Computed values

Calculations on titanium(III) metaphosphate (space group Cc, No. 9) with r²SCAN+U yield a Curie–Weiss θ of 0.24 K. With DFT-r2SCAN, we obtain for Ba2Ga3Si2 (space group C2/m, No. 12) a distance between nearest silicon atoms of 2.39 Å, a minimum gallium–silicon bond distance d_min of 2.55 Å and a minimum barium–silicon bond distance d_min of 3.35 Å. With r²SCAN, of the electrons alone, at long wavelengths, we obtain for LaScS3 (space group Pnma, No. 62) a birefringence Δn of 0.063 and a refractive index of 2.675. With DFT-PBEsol, we obtain for ordered Hf0.5Zr2.5As4 (space group I-4, No. 82) a mean density of states in a window of roughly ±0.4 eV centred on EF of 0.256 states/eV per atom, a modulus of rigidity (Hill average) of 70.09 GPa, a Hill-averaged Young's modulus of 177.6 GPa, a highest Gamma-point phonon wavenumber of the calculated cell of 234.7 cm^-1, a mixing energy relative to Hf3As4 and Zr3As4 in the I-43d structure of -0.182 meV/atom and a ν_VRH of 0.267. With DFT-r2SCAN, we obtain for Ba4CaSn3O12 (space group Im-3m, No. 229) a (Vxx − Vyy)/Vzz at the Sn site of 0.00. Calculations on HfZr2N2 (space group P-3m1, No. 164) with r²SCAN+rVV10 yield a density ρ of 9.11 g/cm3, a ΔE vs. competing phases of 71 meV/atom, a cohesive energy (E_coh) of 7.26 eV atom⁻¹ and a density of states at the Fermi level of 0.46 per eV per atom. Calculations on a neutral vacant Ge site (site 2 of 7) in SnGe13 (space group Imm2, No. 44) (28-atom cell) with DFT-HSE06 yield a mean density of states in a window of roughly ±0.4 eV centred on EF of 0.116 states/eV per atom. With r²SCAN with spin–orbit coupling, we obtain for Ti2InC (space group P6_3/mmc, No. 194) (remark: The undoped crystal's own electrons and holes change the coefficient by 10 μV/K or more up to 10²¹ per cm³ at 300 K, up to 10²¹ at 600 K and up to 10²¹ at 900 K, and the second set's often at heavier doping and lower temperature too. Those values hang on the overlap, and on giving electrons and holes the same relaxation time. r2SCAN can close a real gap. HSE06 gives these bands no gap) a ratio of electrical conductivity to relaxation time at room temperature without doping of 270 ×10¹⁸ per Ω m s, a ratio of electrical conductivity to relaxation time at 600 K without doping of 270 ×10¹⁸ per Ω m s and a ratio of electrical conductivity to relaxation time at 900 K without doping of 270 ×10¹⁸ per Ω m s.